DFT results

Within PET-OMat-S (machine-learned potential), MgZn4SeTe4 (#160) is found to have a unit cell volume (hexagonal axes) of 878.9 Å³ and a number of formula units Z of 3.
Within rVV10, SnSb6Te10 (R-3m) is found to have a cell volume (hexagonal axes) of 1739 Å³ and a number of formula units Z of 3.